formula & method & remark & result \\
\hline
interface of InP$_{0.9375}$As$_{0.0625}$ with In$_{0.75}$Ga$_{0.25}$As$_{0.375}$P$_{0.625}$, (001) orientation, at the in-plane lattice constant of In$_{0.5}$Ga$_{0.5}$As & HSE06+SOC & - & electron barrier from the first layer into the second -0.088 eV; hole barrier from the first layer into the second -0.164 eV; calculated first layer's gap 1.313 eV; calculated second layer's gap 1.061 eV \\
Cd0.25Mg0.75S/Ge on GaAs(110) & HSE06+SOC & this method failed a lab check: barrier for electrons & electron barrier from the first layer into the second -0.114 eV \\
interface of ZnS$_{0.0625}$Se$_{0.875}$Te$_{0.0625}$ with ZnSe, (001) orientation, at the in-plane lattice constant of MgS & HSE06+SOC & - & electron barrier from the first layer into the second -0.006 eV; hole barrier from the first layer into the second 0.121 eV; calculated first layer's gap 2.209 eV; calculated second layer's gap 2.323 eV \\
interface of AgSb0.25Ta0.75O3 with KSb0.75Nb0.25O3, (001) orientation, at the in-plane lattice constant of KSb0.75Nb0.25O3 & a dielectric-dependent hybrid+SOC & this method failed a lab check: barrier for electrons & electron barrier from the first layer into the second -0.945 eV \\
In0.1875Al0.8125P0.875Sb0.125/GaAs on GaAs(001) & HSE06+SOC & - & electron barrier from the first layer into the second 0.047 eV; hole barrier from the first layer into the second -0.536 eV; calculated first layer's gap 1.794 eV; calculated second layer's gap 1.304 eV \\
CdS0.0625Te0.9375/Cd0.1875Mg0.8125Te on CdTe(001) & HSE06+SOC & - & electron barrier from the first layer into the second 0.857 eV; hole barrier from the first layer into the second 0.514 eV; calculated first layer's gap 1.172 eV; calculated second layer's gap 2.543 eV \\
interface of Cd$_{0.5}$Zn$_{0.5}$Se with Hg$_{0.1875}$Cd$_{0.8125}$S$_{0.875}$Se$_{0.125}$, (110) orientation, at the in-plane lattice constant of InP & HSE06+SOC & - & electron barrier from the first layer into the second -0.443 eV; hole barrier from the first layer into the second 0.313 eV; calculated first layer's gap 1.748 eV; calculated second layer's gap 1.618 eV \\
interface of Ga$_{0.9375}$In$_{0.0625}$As with AlP, (110) orientation, at the in-plane lattice constant of AlAs$_{0.0625}$P$_{0.9375}$ & HSE06+SOC & - & electron barrier from the first layer into the second -0.301 eV; hole barrier from the first layer into the second 1.37 eV; calculated first layer's gap 1.17 eV; calculated second layer's gap 2.24 eV \\
interface of Ga$_{0.5}$In$_{0.5}$Sb with Al$_{0.5625}$Ga$_{0.4375}$As$_{0.125}$Sb$_{0.875}$, (001) orientation, at the in-plane lattice constant of AlSb & HSE06+SOC & - & electron barrier from the first layer into the second 0.466 eV; hole barrier from the first layer into the second 0.370 eV; calculated first layer's gap 0.309 eV; calculated second layer's gap 1.144 eV \\
interface of GaSb with GaSb$_{0.8125}$As$_{0.1875}$, (001) orientation, at the in-plane lattice constant of GaSb & HSE06+SOC & - & electron barrier from the first layer into the second -0.242 eV; hole barrier from the first layer into the second 0.024 eV; calculated first layer's gap 0.589 eV; calculated second layer's gap 0.371 eV \\
Al0.375Ga0.625N/In0.1875Al0.8125N on GaN(0001) & HSE06+SOC & - & electron barrier from the first layer into the second -0.105 eV; calculated first layer's gap 3.881 eV \\
interface of BiLuO3 with BaTi0.25Zr0.75O3, (001) orientation, at the in-plane lattice constant of BaTi0.25Zr0.75O3 & a dielectric-dependent hybrid+SOC & this method failed a lab check: barrier for electrons & electron barrier from the first layer into the second -0.366 eV \\